Calculations on Ru2Sr3O9 [P-1, triclinic] with r2SCAN and HSE06 yield a wavenumber of the most intense infrared band of 672 cm^-1, a highest infrared intensity among the vibrational modes of 903 km/mol and a sum of infrared (IR) band intensities of 8884 km/mol.
Calculations on Ag2SrSiSe2S2 [C2, monoclinic] with r2SCAN yield a wavenumber of the most intense infrared band of 473 cm^-1, a highest infrared intensity among the vibrational modes of 521 km/mol, a sum of infrared (IR) band intensities of 2176 km/mol and a highest polar longitudinal optical phonon frequency of 532 cm^-1.
With r2SCAN+U and HSE06, we obtain for CrCuKF6 [P2_1/c, monoclinic] a wavenumber of the most intense infrared band of 523 cm^-1, a highest infrared intensity among the vibrational modes of 446 km/mol, a sum of infrared (IR) band intensities of 2272 km/mol and a highest polar longitudinal optical phonon frequency of 643 cm^-1.
Calculations on MgSrGe [Pnma, orthorhombic] with r2SCAN yield a wavenumber of the most intense infrared band of 234 cm^-1, a highest infrared intensity among the vibrational modes of 194 km/mol, a sum of infrared (IR) band intensities of 1084 km/mol and a highest polar longitudinal optical phonon frequency of 258 cm^-1.